DFT results

Crystal	Space group	Method	Remark	Result
FeBa2TeO6	I4/mmm	r2SCAN+U shifted to the HSE06 gap	-	ordinary index no at 589 nm (E ⊥ c) 2.08; index of refraction for c-polarized light (589 nm) 2.09
InGeF5	C2/m	r2SCAN+rVV10 shifted to the HSE06 gap	-	real part of the refractive index at 589 nm with the electric field 23° off the a axis 1.64; refractive index along the b axis at 589 nm 1.68; n(589 nm) at 58° from c 1.69
sodium tetrahydroxozincate	P2_1/c	r2SCAN shifted to the HSE06 gap	-	real part of the refractive index at 589 nm with the electric field 30° off the a axis 1.56; n(589 nm) at 10° from c 1.57; refractive index along the b axis at 589 nm 1.58
ordered K0.5Na0.5FeBr4	P-3	r2SCAN+U+rVV10 shifted to the HSE06 gap	-	ordinary index no at 589 nm (E ⊥ c) 1.99; index of refraction for c-polarized light (589 nm) 1.98
PbNi2F6 (lead nickel fluoride)	P-31m	r2SCAN+U shifted to the HSE06 gap	-	ordinary index no at 589 nm (E ⊥ c) 1.64; index of refraction for c-polarized light (589 nm) 1.65
C20H14I2N4O2	P-1	r2SCAN+rVV10 shifted to the HSE06 gap	-	n(589 nm) at 30° from c 1.62; refractive index for 589 nm light polarised at an angle of 46° to the b-axis 1.78; real part of the refractive index at 589 nm with the electric field 43° off the a axis 2.85
KBaNbS4 (potassium barium niobium sulfide)	Pnma	r2SCAN+rVV10 shifted to the HSE06 gap	-	refractive index for 589 nm light polarised parallel to the a-axis 2.41; refractive index along the b axis at 589 nm 2.48; index of refraction for c-polarized light (589 nm) 2.45
K2TlTiBr6 (potassium thallium titanium bromide)	P-1	r2SCAN+U+rVV10 shifted to the HSE06 gap	-	n(589 nm) at 19° from c 1.93; real part of the refractive index at 589 nm with the electric field 41° off the a axis 1.96; refractive index for 589 nm light polarised at an angle of 46° to the b-axis 1.97
Rb2PrCl5 (rubidium praseodymium chloride)	Pnma	r2SCAN+rVV10 shifted to the HSE06 gap	-	refractive index for 589 nm light polarised parallel to the a-axis 1.73; refractive index along the b axis at 589 nm 1.74; index of refraction for c-polarized light (589 nm) 1.74
SrMgBiF	P4/nmm	r2SCAN+rVV10 shifted to the HSE06 gap	-	ordinary index no at 589 nm (E ⊥ c) 3.50; index of refraction for c-polarized light (589 nm) 3.08
MgNb2Rh3Sb3 (magnesium niobium rhodium antimonide)	Cc	r2SCAN shifted to the HSE06 gap	-	refractive index along the b axis at 589 nm 5.37; refractive index nearly perpendicular to (100) at a wavelength of 589 nm 5.40; n(589 nm) at 5° from c 5.61
NaCaScCl6 (sodium calcium scandium chloride)	P-31c	r2SCAN+rVV10 shifted to the HSE06 gap	-	ordinary index no at 589 nm (E ⊥ c) 1.75; index of refraction for c-polarized light (589 nm) 1.73
CaSn4Se5 (calcium tin selenide)	Immm	r2SCAN+rVV10 shifted to the HSE06 gap	-	refractive index for 589 nm light polarised parallel to the a-axis 4.54; refractive index along the b axis at 589 nm 4.88; index of refraction for c-polarized light (589 nm) 5.12
Ba3FeF9 (barium iron fluoride)	Pnma	r2SCAN+U shifted to the HSE06 gap	-	refractive index for 589 nm light polarised parallel to the a-axis 1.55; refractive index along the b axis at 589 nm 1.54; index of refraction for c-polarized light (589 nm) 1.55
BiAsN	C2/m	r2SCAN+rVV10 shifted to the HSE06 gap	The value of refractive_index_at_long_wavelengths lies beyond what a crystal can have, so it's doubtful; The value of electronic_permittivity lies beyond what a crystal can have, so it's doubtful	refractive index for 589 nm light polarised parallel to the a-axis 0.57; refractive index along the b axis at 589 nm 0.59; refractive index n for 589 nm light polarised normal to (001) 1.96
KNa2Mg2H7 (potassium sodium magnesium hydride)	I4/mmm	r2SCAN+rVV10 shifted to the HSE06 gap	-	ordinary index no at 589 nm (E ⊥ c) 1.80; index of refraction for c-polarized light (589 nm) 1.79